DFT results

C4O2N4S2 (No. 12) was studied in r2SCAN+D4, where its volume of the unit cell (24 atoms) equals 357.1 Å³ and its volume per atom equals 14.88 Å³.

AgCu2PSe3S (No. 31) was studied in r2SCAN, where its conventional cell volume (Z = 2) equals 334.4 Å³.